{"formula": "Cu₅YLa₄", "sg": "P4/mmm", "case": "(110) surface plane, 7.5 Å film", "xc": "HSE06", "remark": "doubtful: it includes the strain energy of another functional's geometry", "γ_surf [J m-2]": 0.9}
{"formula": "CoNa₃O₂", "sg": "P4₂/mnm", "xc": "r2SCAN", "sodium phonon band centre [cm-1]": 184, "cobalt phonon band centre [cm-1]": 199, "oxygen phonon band centre [cm-1]": 378}
{"formula": "rhombohedral KNbO3", "sg": "R3m", "case": "-3% biaxial strain in the (11-20) plane", "xc": "r2SCAN+D3(BJ)", "strain energy per atom [meV per atom]": 22.02, "mean biaxial stress (tension positive) [GPa]": -10.27}
{"formula": "PtGdAs", "sg": "P6₃/mmc", "xc": "r2SCAN", "remark": "metallic, and in good metals electrons carry most of the heat", "K/μ": 2.49, "v_l [km s⁻¹]": 3.99, "v_t [km s⁻¹]": 2.04, "mean sound velocity v_m [km s⁻¹]": 2.29, "characteristic Debye temperature Θ [K]": 248, "κ_min [W/(m·K)]": 0.60}
{"formula": "Os₂Mg₄LiH₁₃", "sg": "P6₃/mmc", "case": "Os on the Mg site, site 4e at 0 0 0.15, in equilibrium with the phases into which the crystal would decompose", "xc": "r2SCAN with HSE06 band edges", "remark": "further charges may be stable", "formation energy with the Fermi level at midgap [eV]": 5.06}
{"formula": "Al₉Ga₂Ca₃", "sg": "Immm", "xc": "r2SCAN", "EFG V_zz (Ga) [×10²¹ V/m²]": 3.77, "quadrupole asymmetry parameter for gallium": 0.11, "magnitude of the Ga quadrupole coupling constant [MHz]": 15.6, "highest Ga NQR frequency [MHz]": 7.81}
{"formula": "Pd₅TiP", "sg": "P4/mmm", "xc": "r2SCAN", "modulus of elasticity in shear [GPa]": 61.5, "Young's modulus of elasticity [GPa]": 166, "Poisson's ratio ν": 0.35, "D_calc [g/cm^3]": 9.71, "inverse volume compressibility [GPa]": 187, "universal anisotropy index A^U": 0.63}
{"formula": "Fe₄LaB", "sg": "P6/mmm", "xc": "r2SCAN", "saturation magnetisation μ_0M_s [T]": 1.20, "spin polarization at E_F [%]": -21}
{"formula": "FeZr₃Hf₃Se₂", "sg": "P-62m", "case": "1 + 1 superlattice", "xc": "MACE-MPA-0 (machine-learned potential)", "G_VRH [GPa]": 54.70, "modulus of elasticity (Hill average) [GPa]": 145.2, "C11 [GPa]": 192.2, "C12 [GPa]": 110.3, "C13 [GPa]": 114.2, "C33 [GPa]": 201.3}
{"formula": "Ga₃YO₆", "sg": "I4₁/acd", "xc": "r2SCAN", "total magnetic moment per atom [μB per atom]": 0.0}
{"formula": "MoSnS₄", "case": "2D sheet, +3.2% biaxial strain in its plane", "xc": "PBEsol+DMFT", "largest lasting magnetic moment of any d shell in the paramagnetic regime [μB]": 0.078, "largest equal-time local magnetic moment of any d shell [μB]": 1.773}
{"formula": "AgBaBSe₃", "sg": "C2/m", "xc": "r2SCAN+rVV10", "occupied Se 4p band centre relative to the VBM [eV]": -2.47}
{"formula": "GaIn₄IrY", "sg": "P4/mmm", "xc": "r2SCAN", "In 5p orbital occupancy per atom": 1.9, "occupied In 5p band center relative to the Fermi level [eV]": -3.69, "Ga 4s orbital occupancy per atom": 1.2, "occupied Ga 4s band center relative to the Fermi level [eV]": -6.17, "Ga 4p orbital occupancy per atom": 2.1, "occupied Ga 4p band center relative to the Fermi level [eV]": -3.03}
{"formula": "MgB₃F₁₂", "sg": "P6₃/m", "xc": "r2SCAN+rVV10", "formation enthalpy [eV per atom]": -3.0}
{"formula": "UTlK₂Br₆", "sg": "C2/m", "xc": "r2SCAN+U", "EFG V_zz (K) [×10²¹ V/m²]": -0.82, "quadrupole asymmetry parameter for potassium": 0.65, "magnitude of the K quadrupole coupling constant [MHz]": 1.19, "highest K NQR frequency [MHz]": 0.638, "EFG V_zz (Tl) [×10²¹ V/m²]": -3.28, "quadrupole asymmetry parameter for thallium": 0.65}
{"formula": "Zn₃HgSe₃Te", "sg": "P3m1", "xc": "HISS", "electron band mass [m_e]": 0.11}
{"formula": "SnBe₂GeAs₄", "sg": "I-4", "xc": "r2SCAN", "phonon cutoff frequency [cm-1]": 546, "highest LO phonon frequency at Γ [cm-1]": 546, "first moment of the normalized phonon density of states [cm-1]": 249, "Debye temp. (from avg. phonon frequency) [K]": 477, "width of the largest phonon bandgap [cm-1]": 186, "zero-point vibrational energy (ZPVE) [meV per atom]": 46.3}
{"formula": "ordered Mg₀.₅Hg₀.₅Se", "sg": "Pmn2₁", "xc": "HSEsol", "remark": "without LO-TO splitting", "highest-frequency Γ mode without LO–TO splitting [cm-1]": 299}
{"formula": "non-crystalline As₁₇Ge₁₁Se₆₂Si₁₀", "xc": "r2SCAN with HSE06's shift", "remark": "a learned potential made the glass", "refractive index at 1550 nm": 2.420}
{"formula": "NbSbF₁₀", "sg": "P-1", "xc": "r2SCAN+rVV10", "calculated direct gap E_g,dir with spin-orbit coupling included [eV]": 5.45}
{"formula": "D022 niobium trialuminide", "xc": "PBEsol", "D(E) averaged from about 0.4 eV below to about 0.4 eV above E_F [states/eV per atom]": 0.177}
{"formula": "Lu2Ti4O11", "sg": "C2/c", "case": "Ti on Lu's site", "xc": "r2SCAN with HSE06 band edges", "remark": "further charges may be stable", "(+/0) charge transition level above the VBM [eV]": 3.81, "(+/0) charge transition level below the CBM [eV]": 0.99, "(0/−) charge transition level above the VBM [eV]": 4.06, "(0/−) charge transition level below the CBM [eV]": 0.75, "(−/2−) charge transition level above the VBM [eV]": 4.29, "(−/2−) charge transition level below the CBM [eV]": 0.51}
{"formula": "CaSb₂P", "sg": "P4mm", "xc": "r2SCAN+rVV10", "first-neighbor distance r(Sb–P) [angstrom]": 2.45, "first-neighbor distance r(Ca–P) [angstrom]": 2.90, "Sb–Sb nearest-neighbor distance [angstrom]": 3.05}
{"formula": "CaSr₂BaSb₂O", "sg": "I4mm", "xc": "r2SCAN and r2SCAN+rVV10", "ε_inf": 7.52, "ionic dielectric constant": 9.99, "RI": 2.74, "birefringence δ": 0.077, "below-gap reflectance": 0.217, "optical polarizability [Å³ per formula unit]": 35.2}
{"formula": "ordered Sr₀.₅Ca₀.₅S", "sg": "R-3m", "xc": "r2SCAN+rVV10", "first-neighbor distance r(Ca–S) [angstrom]": 2.87, "first-neighbor distance r(Sr–S) [angstrom]": 2.98}
{"formula": "PbRhZrLi", "sg": "F-43m", "xc": "PBEsol", "formation enthalpy [eV per atom]": -0.6}
{"formula": "Mn₃Ta₂Ge", "sg": "R-3m", "xc": "PBEsol", "D(E) averaged from about 0.4 eV below to about 0.4 eV above E_F [states/eV per atom]": 0.953, "spin polarization near the Fermi level [%]": 45.99, "maximum local spin moment [μB]": 1.119}
{"formula": "arsenic selenide (As₂Se₃)", "sg": "P-1", "xc": "r2SCAN+rVV10", "bulk elastic modulus [GPa]": 16, "lab value": "As2Se3 (amorphous): bulk modulus = 14.37 GPa (298 K, adiabatic)"}
{"formula": "La2GeP", "sg": "Cmcm", "xc": "r2SCAN+rVV10", "La 5d partial density of states at the Fermi level per eV per La atom": 0.60, "La 4f partial density of states at the Fermi level per eV per La atom": 0.040, "Ge 4s partial density of states at the Fermi level per eV per Ge atom": 0.008, "Ge 4p partial density of states at the Fermi level per eV per Ge atom": 0.17, "P 3p partial density of states at the Fermi level per eV per P atom": 0.043}
{"formula": "Sn₃CaBa", "sg": "Cmcm", "xc": "r2SCAN", "ε″ (interband, 3 eV)": 12, "ε″ (interband, 5 eV)": 6.2}
{"formula": "SrSHBr", "sg": "P6₃mc", "xc": "at 0 K, r2SCAN+rVV10", "largest linear electro-optic coefficient at constant strain [pm/V]": 1.23, "maximum n³r (clamped) [pm/V]": 5.7, "n³r^S/ε in the optimum orientation (ε ∥ applied field) [pm/V]": 1.35}
{"formula": "PuCuTlS₃", "sg": "Cmcm", "xc": "HSE06", "calculated E_g (direct) [eV]": 1.50}